Simulation summary

Formula & Space group & Theory & Result \\
\hline
W2GaC & P63/mmc & r2SCAN & cell volume (Z = 2) 106.0 Å³ \\
BeCdHgTe₃ & Imm2, #44 & HSE06 & cell volume 366.9 Å³; number of formula units Z 2 \\
half-Heusler IrMnSn & - & BEEF-vdW & cell volume (Z = 4) 238.2 Å³ \\
Sn2GeS3 & P-3m1 & PBEsol & cell volume 132.0 Å³; number of formula units Z 1 \\
Ge₃Te₄ & R3̄m, #166 & optB88-vdW & cell volume (hexagonal axes) 593.9 Å³; number of formula units Z 3 \\
CsSmS2 & R-3m & PBEsol & cell volume (hexagonal axes, 12 atoms) 353.1 Å³ \\
As₄BeSn₂Zn & I4̄, #82 & PET-MAD-S 1.6 (machine-learned potential) & cell volume 380.0 Å³; number of atoms in the cell 16 \\
gamma AlTi & - & SG4 & cell volume 31.67 Å³; number of atoms in the cell 2; volume per atom 15.83 Å³ \\
cubic antiperovskite Ba₃BiN & - & PBEsol & cell volume (5 atoms) 163.5 Å³ \\
Mn₂S₄Sn & Cmmm, #65 & r2SCAN & cell volume 281.5 Å³; number of formula units Z 2; volume per atom 20.11 Å³ \\
PtZn & Pmmn, #59 & HSE06 & cell volume (4 atoms) 58.61 Å³; volume per atom 14.65 Å³ \\
alpha-ZnP2O6 & C2/c & r²SCANh & cell volume (Z = 4) 406.8 Å³; volume per atom 11.30 Å³ \\
ordered Sc₀.₇₅Al₀.₂₅N & Cm, #8 & optB88-vdW & cell volume (16 atoms) 203.8 Å³; volume per atom 12.73 Å³ \\
Au₂Sb₂Zn & I4/mmm, #139 & PET-MAD-S 1.6 (machine-learned potential) & cell volume (10 atoms) 228.4 Å³ \\
AlCaHSi & P3m1, #156 & r²SCAN+rVV10 & cell volume (4 atoms) 69.08 Å³ \\
K₂O₄W & P3̄m1, #164 & r2SCAN & cell volume 265.7 Å³; number of atoms in the cell 14 \\
BiLiO₆Zr₂ & P4/mmm, #123 & PBE & cell volume (10 atoms) 141.1 Å³; volume per atom 14.11 Å³ \\
Ag₄AlSb₂Sn & P4̄m2, #115 & rMS-RPBEl & cell volume (Z = 1) 165.9 Å³ \\
OsSn₂ & Fmmm, #69 & SevenNet-0 (machine-learned potential) & cell volume 490.5 Å³; number of formula units Z 8; volume per atom 20.44 Å³ \\
Ca2Pt2Zn & Immm & r2SCAN & cell volume 208.7 Å³; number of atoms in the cell 10; volume per atom 20.87 Å³ \\
CaMg₈O₉ & Immm, #71 & r2SCAN & cell volume (Z = 2) 353.2 Å³ \\
VNbO4 & F222 & PBE & cell volume 297.5 Å³; number of atoms in the cell 24 \\
CuCo5 & P-62m & mBEEF & cell volume (6 atoms) 64.28 Å³ \\
BRbS₂ & R3̄c, #167 & r2SCAN & cell volume (hexagonal axes) 1984 Å³; number of formula units Z 18 \\
B1 InP & - & PBE & cell volume (8 atoms) 171.2 Å³ \\
NbS₄Y & I4₁/a, #88 & PBEsol & cell volume (24 atoms) 527.1 Å³ \\
AgCuZnGeS4 & I-4 & PBEsol & cell volume 311.9 Å³; number of atoms in the cell 16 \\
Au₂NaTl & Pmma, #51 & r2SCAN & cell volume 185.3 Å³; number of formula units Z 2; volume per atom 23.16 Å³ \\
BCu₂LaZn₂ & P4/mmm, #123 & PBEsol & cell volume 92.11 Å³; number of atoms in the cell 6; volume per atom 15.35 Å³ \\
As₂CeMn₂O₂Pu & P4mm, #99 & r2SCAN & cell volume (8 atoms) 145.6 Å³ \\
BiSb₃Te₆ & P2₁/m, #11 & PET-MAD-S 1.6 (machine-learned potential) & cell volume 724.0 Å³; number of atoms in the cell 20 \\
CaO₄V₂ & I4₁/a, #88 & r2SCAN & cell volume (28 atoms) 319.5 Å³; volume per atom 11.41 Å³ \\